compound & space group & theory & spin moment at the Mn site [μB] & expt. \\
\hline
Cu$_{6}$La$_{4}$MnS$_{10}$ & No. 2 & SCAN & 4.33 & - \\
cubic perovskite thallium manganese chloride & No. 221 & DFT-r2SCAN & 4.37 & TlMnCl3 (phase not stated): ordered moment = 4.7 μB (for Mn, 77 K) \\